CsKMg2Bi2 in P4mm by r2SCAN+rVV10 → V/N 36 Å³ per atom
Sc2AlNbO7 in Cm by r2SCAN → photon energy at which the absorption coefficient reaches 10 μm⁻¹ 4.887 eV, reflectance R at λ = 589 nm 11.48 %, n at 589 nm 2.025, extinction coefficient at 589 nm 0.000, n at 193 nm 2.400, extinction coefficient at 193 nm 0.946
PdSnGe in F-43m by r2SCAN → absorption cross section per particle volume (C_abs/V) for a small sphere immersed in water, 400 to 700 nm 15 μm²/μm³, absorption cross section per particle volume (C_abs/V) for a small sphere immersed in water, 700 to 1350 nm 4.8 μm²/μm³
LiMn3S6 in C2/m by r2SCAN → plasma frequency ωp 0.25 eV, vF,rms 1.42 ×10⁵ m/s, smallest intraband plasma frequency 0.22 eV, max. plasma freq. 0.30 eV, ρ0λ along the best axis 877 ×10⁻¹⁶ Ω m², spin polarization P of the electric current 100 %